VCrRhPt (space group I4̄m2) / r2SCAN / plasma frequency: 4.47 eV / Fermi velocity vF (rms): 3.79 ×10⁵ m/s / ρλ: 10.7 ×10⁻¹⁶ Ω m² / lowest plasma frequency ωp: 4.02 eV / ωp,max: 4.67 eV / ρ × λ (best axis): 9.68 ×10⁻¹⁶ Ω m²
ScRh₃Sb₂ (space group C2/m) / r2SCAN / plasma frequency: 1.99 eV / Fermi velocity vF (rms): 2.46 ×10⁵ m/s / ρλ: 34.9 ×10⁻¹⁶ Ω m² / lowest plasma frequency ωp: 1.40 eV / ωp,max: 2.68 eV / ρ × λ (best axis): 19.7 ×10⁻¹⁶ Ω m²
YHfSi (space group P4/nmm) / r2SCAN / plasma frequency: 2.89 eV / Fermi velocity vF (rms): 3.57 ×10⁵ m/s / ρλ: 22.1 ×10⁻¹⁶ Ω m² / lowest plasma frequency ωp: 1.69 eV / ωp,max: 3.33 eV / ρ × λ (best axis): 17.0 ×10⁻¹⁶ Ω m²
La₂ScAl₂ (space group P4/mbm) / r2SCAN / plasma frequency: 2.52 eV / Fermi velocity vF (rms): 2.51 ×10⁵ m/s / ρλ: 21.0 ×10⁻¹⁶ Ω m² / lowest plasma frequency ωp: 2.39 eV / ωp,max: 2.76 eV / ρ × λ (best axis): 17.7 ×10⁻¹⁶ Ω m²